Simulation summary

formula  symmetry  case  functional  remark  result
melt-quenched amorphous Ti–Pb–Nb–O (19.3 at.% Ti, 15.1 at.% Pb, 3.4 at.% Nb and 62.2 at.% O)  -  -  r²SCAN+rVV10  a learned potential made the glass  electronic dielectric constant 5.12; static dielectric constant 28.3
Hf4AlSnN2  P-6m2  -  r2SCAN meta-GGA  -  absorption of a small sphere in water (400 to 700 nm) 13 μm²/μm³; absorption of a small sphere in water (700 to 1350 nm) 5.7 μm²/μm³
wurtzite InP  -  -  r²SCAN+rVV10 and r²SCAN  -  mean longitudinal polar phonon 42 meV
MoNi2Si3  Pmc21  V_Ni^{0} center (next to 3 Mo, 2 Ni and 5 Si), simulation box of 24 atoms  OFR2  -  density of states within about 0.4 eV of the Fermi level 0.302 states/eV per atom
Cu2Ag5  C2/m  fixed Pt2Ag5 cell  r2SCAN meta-GGA  -  density of states within about 0.2 eV of the Fermi level 0.272 states/eV per atom
AcBrClF  R3m  -  HSE06 hybrid DFT  -  computed least direct gap 5.92 eV; computed band gap with spin-orbit coupling 5.61 eV; computed least direct gap with spin-orbit coupling 5.81 eV
Li3SbS4  I-42m  -  r²SCAN with spin–orbit coupling  -  valence split off energy 0.075 eV; valence spin splitting 0.00 meV; conduction spin splitting 0.00 meV
Ca2ZrO4(111)  Pbam  terminated by 2 O, with CaO beneath, from the bulk band edges  r2SCAN meta-GGA  -  surface ionization energy 5.30 eV
N2O  Pnma  -  DFT-LDA  -  computed smallest direct gap 5.920 eV
Bi2WO6  Aea2  -2.25% uniaxial strain along [010], other dimensions held  SCAN+rVV10  -  computed band gap 2.40 eV
C4H4Li2O6  C2  -  r²SCAN+rVV10  -  electron density of states mass 5.5 m_e; effective density of conduction states at 300 K 3.2e+20 per cm³; distance to the next conduction band 0.01 eV; hole mass 3.6 m_e; hole density of states mass 6.7 m_e; effective density of valence states at 300 K 4.3e+20 per cm³
Fr2TlF4  I4/mmm  -  r2SCAN meta-GGA  -  interband ε2 (3 eV) 0.00; interband ε2 (5 eV) 1.3
HfAg2In  P2/m  -  HSE06 hybrid DFT  -  volume 20.1 Å³ per atom
Bi6HfO8(PO4)2  C2  V_Bi center, 4c site (0.18, 0.56, 0.02), most favorable growth conditions for this defect  r²SCAN with HSE06 band edges  -  formation energy with Fermi level in mid gap 1.64 eV
Mg2ZnN2  I4/mmm  (001) surface, ending in Mg over N  r2SCAN meta-GGA  -  tensile surface stress averaged over directions 3.0 N/m
CsCaCrF6  Imma  -  r²SCAN+U  -  energy above hull 14 meV/atom; density 3.61 g/cm³